Computed values

When the copper zinc indium sulfide Cu$_2$ZnIn$_2$S$_5$ (Cm, monoclinic) is calculated with r2SCAN meta-GGA, the total (electronic + ionic) dielectric constant is 11.